Computed values

When ordered CdSi0.5Ge0.5P2 (I-4) is calculated with DFT-r2SCAN, the unit cell volume is 349.5 Å³ and the number of atoms in the cell is 16.
When LaRhPtSi2 (P4/nmm) is calculated with r2SCAN+rVV10, the unit cell volume (10 atoms) is 177.2 Å³ and the volume per atom is 17.72 Å³.
When CdPb4Se5 (I4/mmm) is calculated with DFT-r2SCAN, the unit cell volume is 568.1 Å³, the number of formula units Z is 2 and the volume per atom is 28.41 Å³.
When PtNiGeSi (Pmc21) is calculated with OFR2, the unit cell volume (8 atoms) is 112.8 Å³ and the volume per atom is 14.11 Å³.
We ran PET-OMat-S+D3(BJ) (machine-learned potential) on LiSr2AgO4 (P4/mmm) and found that its unit cell volume is 110.9 Å³, its number of atoms in the cell is 8 and its volume per atom is 13.86 Å³.
We ran DFT-r2SCAN on C15 TmIr2 and found that its unit cell volume is 418.1 Å³ and its number of atoms in the cell is 24.
We ran DFT-r2SCAN on Li4SiSe4 (Cmcm) and found that its unit cell volume is 767.5 Å³ and its number of atoms in the cell is 36.
When Ni8AgAu (P2/m) is calculated with SevenNet-0 (machine-learned potential), the unit cell volume is 124.0 Å³ and the number of atoms in the cell is 10.